Computed values

Task: estimate the rev-vdW-DF2 result for a 2D form of alpha-lead(II) oxide (5 layers).
Answer: cleavage energy 0.3 J/m^2

Task: estimate the r2SCAN+rVV10 result for a 2D form of boron phosphide (P6₃/mmc, No. 194) (3 layers).
Answer: cleavage energy 0.3 J/m^2

Task: estimate the optB88-vdW result for a 2D form of 3R-molybdenum disulfide (1 layer).
Answer: cleavage energy 0.5 J/m^2

Task: estimate the PET-OMat-S+D3(BJ) (machine-learned potential) result for a 2D form of CuGaI₄ (C2/m, No. 12) (1 layer).
Answer: cleavage energy 0.3 J/m^2

Task: estimate the rev-vdW-DF2 result for a 2D form of r-boron nitride (R3m, No. 160) (4 layers).
Answer: cleavage energy 0.4 J/m^2

Task: estimate the PBEsol+D3(BJ) result for a sheet of 1T-SnSe2 (P-3m1) (2 layers).
Answer: cleavage energy 0.7 J/m^2

Task: estimate the r2SCAN+D3(BJ) result for a 2D form of ordered Mo₀.₂₅W₀.₇₅S₂ (R3m, No. 160) (1 layer).
Answer: cleavage energy 0.5 J/m^2

Task: estimate the PBE+D3(BJ) result for a 2D form of 1T-hafnium diselenide (1 layer).
Answer: cleavage energy 0.4 J/m^2

Task: estimate the PET-OMAD-S+D3(BJ) (machine-learned potential) result for a 2D form of β-indium monoselenide (1 layer).
Answer: cleavage energy 0.5 J/m^2

Q: What does rev-vdW-DF2 give for a 2D form of WSeTe (P3̄m1, No. 164) (4 layers)?
A: The cleavage energy is 0.4 J/m^2.

Task: estimate the LDA result for a sheet of ZrSnS2Se2 (Pm) (1 layer).
Answer: cleavage energy 0.2 J/m^2

Task: estimate the PBE+D3(BJ) result for a 2D form of TiSnSe₄ (P2/m, No. 10) (4 layers).
Answer: cleavage energy 0.5 J/m^2

Q: What does PET-OMat-S+D3(BJ) (machine-learned potential) give for a 2D form of Mo₃S₄SeTe (Cm, No. 8) (3 layers)?
A: The cleavage energy is 0.5 J/m^2.

Q: What does PBE+D3(BJ) give for a 2D form of SnPtS₄ (C2/m, No. 12) (1 layer)?
A: The cleavage energy is 0.4 J/m^2.

Q: What does PET-OMAD-S+D3(BJ) (machine-learned potential) give for a sheet of 4H-SnS2 (P63mc) (3 layers)?
A: The cleavage energy is 0.5 J/m^2.

Q: What does optB88-vdW give for a 2D form of lead selenide (Cmcm, No. 63) (4 layers)?
A: The cleavage energy is 0.5 J/m^2.

Task: estimate the PBE+D3(BJ) result for a 2D form of GeBi₂I₂ (R3̄m, No. 166) (1 layer).
Answer: cleavage energy 0.3 J/m^2

Q: What does PET-OMAD-S+D3(BJ) (machine-learned potential) give for a 2D form of BiSbSe₂Te (C2/m, No. 12) (1 layer)?
A: The cleavage energy is 0.7 J/m^2.

Task: estimate the PBE+D3(BJ) result for a 2D form of MoPBr (R3m, No. 160) (4 layers).
Answer: cleavage energy 1.1 J/m^2

Task: estimate the LDA result for a 2D form of TiZrPTe₂ (R3m, No. 160) (2 layers).
Answer: cleavage energy 0.3 J/m^2

Task: estimate the optB88-vdW result for a 2D form of Mg₂H₂O₃ (P3̄m1, No. 164) (1 layer).
Answer: cleavage energy 0.5 J/m^2

Q: What does LDA give for a sheet of Sn2SSe (Amm2) (2 layers)?
A: The cleavage energy is 0.6 J/m^2.

Task: estimate the PBE+D3(BJ) result for a sheet of hexagonal GaTe (P63/mmc) (1 layer).
Answer: cleavage energy 0.3 J/m^2

Q: What does PBE+D3(BJ) give for a 2D form of ordered Sb₂S₁.₅Se₁.₅ (P2/m, No. 10) (1 layer)?
A: The cleavage energy is 0.3 J/m^2.

Q: What does SevenNet-l3i5+D3(BJ) (machine-learned potential) give for a 2D form of Bi₂Te₂Se (R3̄m, No. 166) (3 layers)?
A: The cleavage energy is 0.4 J/m^2.

Task: estimate the PBE+D3(BJ) result for a 2D form of ordered W₀.₅Mo₀.₅S₂ (Pmmn, No. 59) (1 layer).
Answer: cleavage energy 0.5 J/m^2

Task: estimate the PBE+D3(BJ) result for a 2D form of Janus SnSSe (P3m1, No. 156) (2 layers).
Answer: cleavage energy 0.4 J/m^2

Task: estimate the PBE+D3(BJ) result for a 2D form of Sn₂GeSe₆ (P3̄1m, No. 162) (2 layers).
Answer: cleavage energy 0.4 J/m^2

Task: estimate the r2SCAN+rVV10 result for a 2D form of TaW₃S₈ (Cm, No. 8) (2 layers).
Answer: cleavage energy 0.4 J/m^2

Task: estimate the r2SCAN+D3(BJ) result for a 2D form of ordered Sn₀.₅Ge₀.₅S₂ (P2/m, No. 10) (2 layers) (remark: doubtful: it includes the strain energy of another functional's geometry).
Answer: cleavage energy 0.3 J/m^2

Q: What does rev-vdW-DF2 give for a sheet of WMoTe4 (C2/m) (2 layers)?
A: The cleavage energy is 0.4 J/m^2.

Q: What does rev-vdW-DF2 give for a sheet of WMoO6 (Amm2) (2 layers)?
A: The cleavage energy is 0.3 J/m^2.